First-principles data

[HSE06] monoclinic Ti₂Sc₂O₇ (C2/m): magnetic moment per formula unit = 0.00 μB
[r2SCAN+rVV10] orthorhombic SnNbSb (Fmmm): total spin moment = 0.00 μB/formula unit
[PBEsol] tetragonal ReNb₂B₂ (P4/mbm): total spin moment = 0.00 μB/formula unit
[r2SCAN] tetragonal Pb₃AuBa (P4/nmm): net moment per formula unit = 0.00 μB
[r2SCAN] orthorhombic Mn₂CuS₃ (Cmc2₁): net moment per formula unit = 0.00 μB
[r2SCAN0] CuZn2F5 (Cmcm): magnetic moment per formula unit = 0.00 μB
[r2SCAN] hexagonal Ni₁₀LaCa (P6/mmm): net magnetic moment = 4.42 μB/formula unit
[r2SCAN+rVV10] monoclinic GaCa₄LiAs₂Te₃ (P2₁/c): total magnetic moment = 0.00 μB per formula unit
[r2SCAN] rhombohedral PbCr₇O₁₂ (R3̄) (remark: another spin order may be lower): magnetic moment = 19.98 μB/formula unit
[r2SCAN+rVV10] CrZrSe3F (P-3m1): magnetic moment per formula unit = 0.00 μB
[LDA] orthorhombic MnRb₂Se₂ (Ibam) (remark: other calculations of this phase find no net moment): magnetic moment per formula unit = 5.0 μB
[r2SCAN] S2N2 (P21/c): magnetic moment = 0.00 μB per formula unit